First-principles data

## half-Heusler NdPdBi
HSE06 results
300 K intrinsic carrier concentration: 3.2e+16 cm^-3
600 K intrinsic carrier concentration: 2.4e+18 cm^-3
900 K intrinsic carrier concentration: 1.3e+19 cm^-3

## SrGe2 (P-3m1)
r²SCAN with spin–orbit coupling results
remark: The undoped crystal's own electrons and holes change the coefficient by 10 μV/K or more up to 10²⁰ per cm³ at 300 K, up to 10²⁰ at 600 K and up to 10²⁰ at 900 K, and the second set's often at heavier doping and lower temperature too. Those values, of which some even have their sign reversed, hang on the overlap, and on giving electrons and holes the same relaxation time. r2SCAN can close a real gap. HSE06 gives these bands no gap
300 K intrinsic carrier concentration: 1.7e+20 cm^-3
600 K intrinsic carrier concentration: 2e+20 cm^-3
900 K intrinsic carrier concentration: 2.4e+20 cm^-3

## Ba2CaGa2P4 (C2/m, no. 12)
r²SCAN with spin–orbit coupling results
remark: The undoped crystal's own electrons and holes change the coefficient by 10 μV/K or more up to 10¹⁹ per cm³ at 600 K and up to 10²⁰ at 900 K, and the second set's often at heavier doping and lower temperature too. Those values, of which some even have their sign reversed, hang on the gap, and on giving electrons and holes the same relaxation time. r2SCAN usually makes a gap too narrow. HSE06 gives these bands a gap of 0.86 eV
300 K intrinsic carrier concentration: 2.5e+15 cm^-3
600 K intrinsic carrier concentration: 9.6e+17 cm^-3
900 K intrinsic carrier concentration: 9.3e+18 cm^-3

## AsTeSe3 (P2_1/m, no. 11)
HSE06 with spin–orbit coupling results
300 K intrinsic carrier concentration: 1.3e+21 cm^-3
600 K intrinsic carrier concentration: 1.3e+21 cm^-3
900 K intrinsic carrier concentration: 1.4e+21 cm^-3

## IrPTe (Pbca, no. 61)
HSE06 with spin–orbit coupling results
900 K intrinsic carrier concentration: 1.2e+16 cm^-3

## Ag2InAlTe4 (I-4, no. 82)
HSE06 with spin–orbit coupling results
900 K intrinsic carrier concentration: 5.3e+15 cm^-3

## ReNCl4 (I4)
r²SCAN with spin–orbit coupling results
remark: The undoped crystal's own electrons and holes change the coefficient by 10 μV/K or more up to 10¹⁹ per cm³ at 900 K, and the second set's often at heavier doping and lower temperature too. Those values hang on the gap, and on giving electrons and holes the same relaxation time. r2SCAN usually makes a gap too narrow. HSE06 gives these bands a gap of 1.87 eV
600 K intrinsic carrier concentration: 9.9e+15 cm^-3
900 K intrinsic carrier concentration: 8.9e+17 cm^-3

## α-titanium nitride bromide
HSE06 with spin–orbit coupling results
900 K intrinsic carrier concentration: 3.9e+15 cm^-3

## SrLa4ON4 (I4/m, no. 87)
r²SCAN with spin–orbit coupling results
remark: The undoped crystal's own electrons and holes change the coefficient by 10 μV/K or more up to 10¹⁸ per cm³ at 600 K and up to 10¹⁹ at 900 K, and the second set's often at heavier doping and lower temperature too. Those values, of which some even have their sign reversed, hang on the gap, and on giving electrons and holes the same relaxation time. r2SCAN usually makes a gap too narrow. HSE06 gives these bands a gap of 1.31 eV
600 K intrinsic carrier concentration: 1.2e+17 cm^-3
900 K intrinsic carrier concentration: 2.7e+18 cm^-3

## Sr2Sb (I4/mmm, no. 139)
r²SCAN with spin–orbit coupling results
remark: The undoped crystal's own electrons and holes change the coefficient by 10 μV/K or more up to 10²⁰ per cm³ at 300 K, up to 10²¹ at 600 K and up to 10²¹ at 900 K, and the second set's often at heavier doping and lower temperature too. Those values, of which some even have their sign reversed, hang on the overlap, and on giving electrons and holes the same relaxation time. r2SCAN can close a real gap
300 K intrinsic carrier concentration: 1.4e+20 cm^-3
600 K intrinsic carrier concentration: 2.7e+20 cm^-3
900 K intrinsic carrier concentration: 4e+20 cm^-3

## BiSiTe3 (P-31m)
HSE06 with spin–orbit coupling results
300 K intrinsic carrier concentration: 3.4e+15 cm^-3
600 K intrinsic carrier concentration: 3.7e+17 cm^-3
900 K intrinsic carrier concentration: 2.8e+18 cm^-3

## Ba2MgP2 (Cmc2_1, no. 36)
HSE06 with spin–orbit coupling results
900 K intrinsic carrier concentration: 4.6e+15 cm^-3